Calculated properties

r2SCAN run on intermetallic Ca₅Zn₄Al (P4/mmm, tetragonal) finished: distance to the convex hull = 41 meV atom⁻¹, cohesive energy per atom = 2.21 eV atom⁻¹, D(EF) = 0.58 per eV per atom, γ_bare = 13.6 mJ/(mol K²), ρ_calc = 3.29 g/cc
r2SCAN run on intermetallic Mg₈Ni₂In (C2/m, monoclinic) finished: distance to the convex hull = 40 meV atom⁻¹, cohesive energy per atom = 2.38 eV atom⁻¹, D(EF) = 0.35 per eV per atom, γ_bare = 9.1 mJ/(mol K²), ρ_calc = 3.40 g/cc
r2SCAN run on intermetallic Rh₂Ga₉ (Pc, monoclinic) finished: distance to the convex hull = 5 meV atom⁻¹, cohesive energy per atom = 3.65 eV atom⁻¹, D(EF) = 0.22 per eV per atom, γ_bare = 5.6 mJ/(mol K²), ρ_calc = 7.72 g/cc [observed: Sommerfeld coefficient 7.6 mJ/(mol K²) (Rh2Ga9 type)]
r2SCAN run on RhPt2B (Pmmn) finished: distance to the convex hull = 73 meV atom⁻¹, cohesive energy per atom = 5.96 eV atom⁻¹, D(EF) = 0.61 per eV per atom, γ_bare = 5.76 mJ/(mol K²), ρ_calc = 16.01 g/cc, energy of formation including the spin-orbit interaction = -0.191 eV atom⁻¹
r2SCAN run on magnesium palladium arsenide Mg₂Pd₅As (Pbam, orthorhombic) finished: distance to the convex hull = 0.0 meV atom⁻¹, cohesive energy per atom = 3.96 eV atom⁻¹, D(EF) = 0.38 per eV per atom, γ_bare = 7.20 mJ/(mol K²), ρ_calc = 8.99 g/cc
r2SCAN run on intermetallic Zn₂In₂Sn (P4/mbm, tetragonal) finished: distance to the convex hull = 125 meV atom⁻¹, cohesive energy per atom = 2.08 eV atom⁻¹, D(EF) = 0.42 per eV per atom, γ_bare = 4.95 mJ/(mol K²), ρ_calc = 7.20 g/cc, energy of formation including the spin-orbit interaction = 0.120 eV atom⁻¹
r2SCAN run on intermetallic W₃Cr (Fm3̄m, cubic) finished: distance to the convex hull = 123 meV atom⁻¹, cohesive energy per atom = 6.72 eV atom⁻¹, D(EF) = 0.33 per eV per atom, γ_bare = 3.16 mJ/(mol K²), ρ_calc = 16.82 g/cc, energy of formation including the spin-orbit interaction = 0.134 eV atom⁻¹
r2SCAN run on cobalt rhodium phosphide CoRhP (P4/nmm, tetragonal) finished: distance to the convex hull = 47 meV atom⁻¹, cohesive energy per atom = 5.12 eV atom⁻¹, D(EF) = 0.55 per eV per atom, γ_bare = 3.93 mJ/(mol K²), ρ_calc = 9.04 g/cc
r2SCAN run on Ca2PtP (Amm2) finished: distance to the convex hull = 114 meV atom⁻¹, cohesive energy per atom = 4.41 eV atom⁻¹, D(EF) = 0.60 per eV per atom, γ_bare = 5.60 mJ/(mol K²), ρ_calc = 5.54 g/cc, energy of formation including the spin-orbit interaction = -1.089 eV atom⁻¹
r2SCAN run on lanthanum vanadium nitride La₂V₂N₅ (C2/m, monoclinic) finished: distance to the convex hull = 70 meV atom⁻¹, cohesive energy per atom = 5.95 eV atom⁻¹, D(EF) = 0.31 per eV per atom, γ_bare = 6.57 mJ/(mol K²), ρ_calc = 6.16 g/cc
r2SCAN run on intermetallic Ca₆AuGa₅ (Cmmm, orthorhombic) finished: distance to the convex hull = 56 meV atom⁻¹, cohesive energy per atom = 3.04 eV atom⁻¹, D(EF) = 0.49 per eV per atom, γ_bare = 14.0 mJ/(mol K²), ρ_calc = 4.50 g/cc, energy of formation including the spin-orbit interaction = -0.532 eV atom⁻¹
r2SCAN run on intermetallic Au₃Sn (I4/mmm, tetragonal) finished: distance to the convex hull = 76 meV atom⁻¹, cohesive energy per atom = 3.37 eV atom⁻¹, D(EF) = 0.25 per eV per atom, γ_bare = 2.36 mJ/(mol K²), ρ_calc = 15.5 g/cc, energy of formation including the spin-orbit interaction = 0.022 eV atom⁻¹
r2SCAN run on La2MnIr4Si3 (P-4m2) finished: distance to the convex hull = 0.0 meV atom⁻¹, cohesive energy per atom = 6.37 eV atom⁻¹, D(EF) = 0.53 per eV per atom, γ_bare = 12.5 mJ/(mol K²), ρ_calc = 11.06 g/cc, energy of formation including the spin-orbit interaction = -1.006 eV atom⁻¹
r2SCAN run on Hf₄InC₂P (P6̄m2, hexagonal) finished: distance to the convex hull = 47 meV atom⁻¹, cohesive energy per atom = 6.82 eV atom⁻¹, D(EF) = 0.36 per eV per atom, γ_bare = 6.80 mJ/(mol K²), ρ_calc = 11.18 g/cc, energy of formation including the spin-orbit interaction = -1.015 eV atom⁻¹
r2SCAN run on intermetallic NiSn₂ (Fm3̄m, cubic) finished: distance to the convex hull = 11 meV atom⁻¹, cohesive energy per atom = 3.85 eV atom⁻¹, D(EF) = 0.37 per eV per atom, γ_bare = 2.58 mJ/(mol K²), ρ_calc = 8.17 g/cc, energy of formation including the spin-orbit interaction = -0.125 eV atom⁻¹
r2SCAN run on intermetallic Yb₂Ru₃Ga₁₀ (P4/mbm, tetragonal) finished: distance to the convex hull = 14 meV atom⁻¹, cohesive energy per atom = 3.94 eV atom⁻¹, D(EF) = 0.71 per eV per atom, γ_bare = 25.2 mJ/(mol K²), ρ_calc = 9.05 g/cc, energy of formation including the spin-orbit interaction = -0.527 eV atom⁻¹
r2SCAN run on calcium cobalt phosphide Ca₂Co₁₂P₇ (P6̄, hexagonal) finished: distance to the convex hull = 0.0 meV atom⁻¹, cohesive energy per atom = 4.66 eV atom⁻¹, D(EF) = 0.23 per eV per atom, γ_bare = 11.3 mJ/(mol K²), ρ_calc = 6.72 g/cc
r2SCAN run on intermetallic Ta₂VRu (P4/mmm, tetragonal) finished: distance to the convex hull = 0.0 meV atom⁻¹, cohesive energy per atom = 7.07 eV atom⁻¹, D(EF) = 0.43 per eV per atom, γ_bare = 4.08 mJ/(mol K²), ρ_calc = 13.7 g/cc, energy of formation including the spin-orbit interaction = -0.363 eV atom⁻¹
r2SCAN run on Ca3Ag4Zn2 (C2/m) finished: distance to the convex hull = 21 meV atom⁻¹, cohesive energy per atom = 2.57 eV atom⁻¹, D(EF) = 0.48 per eV per atom, γ_bare = 10.26 mJ/(mol K²), ρ_calc = 5.55 g/cc
r2SCAN run on intermetallic Rh₄IrZn (Pmmm, orthorhombic) finished: distance to the convex hull = 65 meV atom⁻¹, cohesive energy per atom = 5.15 eV atom⁻¹, D(EF) = 1.21 per eV per atom, γ_bare = 17.16 mJ/(mol K²), ρ_calc = 13.47 g/cc, energy of formation including the spin-orbit interaction = -0.099 eV atom⁻¹
r2SCAN run on calcium platinum phosphide CaPt₄P₂ (P4₂/mnm, tetragonal) finished: distance to the convex hull = 121 meV atom⁻¹, cohesive energy per atom = 5.27 eV atom⁻¹, D(EF) = 0.37 per eV per atom, γ_bare = 6.16 mJ/(mol K²), ρ_calc = 12.95 g/cc, energy of formation including the spin-orbit interaction = -0.731 eV atom⁻¹
r2SCAN run on zirconium niobium nickel phosphide Zr₄NbNi₄P₄ (I4/m, tetragonal) finished: distance to the convex hull = 42 meV atom⁻¹, cohesive energy per atom = 5.85 eV atom⁻¹, D(EF) = 0.66 per eV per atom, γ_bare = 20.2 mJ/(mol K²), ρ_calc = 7.20 g/cc
r2SCAN run on Sc₂Mn₄Si₃C₃ (C2/c, monoclinic) finished: distance to the convex hull = 83 meV atom⁻¹, cohesive energy per atom = 5.20 eV atom⁻¹, D(EF) = 0.32 per eV per atom, γ_bare = 9.0 mJ/(mol K²), ρ_calc = 5.07 g/cc
r²SCAN+rVV10 run on Sm₈CrTe₁₃Cl (Cmc2₁, orthorhombic) finished: distance to the convex hull = 0.0 meV atom⁻¹, D(EF) = 0.05 per eV per atom, γ_bare = 2.8 mJ/(mol K²), ρ_calc = 7.23 g/cc, M_tot (excl. 4f) = 2.98 μB per formula unit, energy of formation including the spin-orbit interaction = -1.642 eV atom⁻¹
r2SCAN run on intermetallic La₃Rh₂Zn₄ (C2/m, monoclinic) finished: distance to the convex hull = 40 meV atom⁻¹, cohesive energy per atom = 3.74 eV atom⁻¹, D(EF) = 0.65 per eV per atom, γ_bare = 13.77 mJ/(mol K²), ρ_calc = 7.37 g/cc
r2SCAN run on intermetallic Ta₂Ru₃Ga (Cmmm, orthorhombic) finished: distance to the convex hull = 98 meV atom⁻¹, cohesive energy per atom = 6.76 eV atom⁻¹, D(EF) = 0.57 per eV per atom, γ_bare = 8.10 mJ/(mol K²), ρ_calc = 13.58 g/cc, energy of formation including the spin-orbit interaction = -0.489 eV atom⁻¹
r2SCAN run on Co5AuS8 (F-43m) finished: distance to the convex hull = 40 meV atom⁻¹, cohesive energy per atom = 4.08 eV atom⁻¹, D(EF) = 0.29 per eV per atom, γ_bare = 9.7 mJ/(mol K²), ρ_calc = 5.69 g/cc, energy of formation including the spin-orbit interaction = -0.458 eV atom⁻¹
r2SCAN run on LuCo5P3 (Pnma) finished: distance to the convex hull = 0.0 meV atom⁻¹, cohesive energy per atom = 5.01 eV atom⁻¹, D(EF) = 0.30 per eV per atom, γ_bare = 6.39 mJ/(mol K²), ρ_calc = 8.81 g/cc
r2SCAN run on intermetallic Nb₄Zn (Fmmm, orthorhombic) finished: distance to the convex hull = 48 meV atom⁻¹, cohesive energy per atom = 5.47 eV atom⁻¹, D(EF) = 0.82 per eV per atom, γ_bare = 9.65 mJ/(mol K²), ρ_calc = 8.39 g/cc
r2SCAN run on CaYPtSi3 (Imm2) finished: distance to the convex hull = 80 meV atom⁻¹, cohesive energy per atom = 5.20 eV atom⁻¹, D(EF) = 0.50 per eV per atom, γ_bare = 7.02 mJ/(mol K²), ρ_calc = 5.74 g/cc, energy of formation including the spin-orbit interaction = -0.882 eV atom⁻¹
r2SCAN run on intermetallic Pd₅Pt (C2/m, monoclinic) finished: distance to the convex hull = 2 meV atom⁻¹, cohesive energy per atom = 4.38 eV atom⁻¹, D(EF) = 1.39 per eV per atom, γ_bare = 19.56 mJ/(mol K²), ρ_calc = 13.4 g/cc, energy of formation including the spin-orbit interaction = -0.020 eV atom⁻¹
r2SCAN run on magnesium platinum phosphide MgPtP (Pmc2₁, orthorhombic) finished: distance to the convex hull = 54 meV atom⁻¹, cohesive energy per atom = 4.39 eV atom⁻¹, D(EF) = 0.17 per eV per atom, γ_bare = 1.20 mJ/(mol K²), ρ_calc = 8.14 g/cc, energy of formation including the spin-orbit interaction = -0.780 eV atom⁻¹